## PbThF6 (Pmma)
r²SCAN+rVV10 results
unit cell volume: 218.6 Å³
number of formula units Z: 2

## L10 PtZn
PET-OMAD-S (machine-learned potential) results
volume of the conventional unit cell (Z = 1): 27.88 Å³

## Zn2SiTe4 (I-4)
HSE results
cell volume V: 417.3 Å³
number of atoms in the cell: 14

## Co2AgCu2Al5 (Cm)
r²SCAN results
unit cell volume (Z = 2): 274.6 Å³

## tetragonal cadmium mercury telluride Cd2HgTe3 (I-4m2)
Stillinger-Weber (force field) results
unit cell volume (12 atoms): 406.6 Å³

## wurtzite ZnSe (P63mc)
GGA-PBEsol results
cell volume: 89.69 Å³
number of atoms in the cell: 4
volume per atom: 22.42 Å³

## trigonal cesium rubidium plutonium fluoride Cs3Rb2PuF9 (P-3m1)
r²SCAN+U results
unit cell volume (15 atoms): 379.6 Å³

## AlB2-type tantalum diboride (P6/mmm)
LDA results
unit cell volume (Z = 1): 26.55 Å³
volume per atom: 8.850 Å³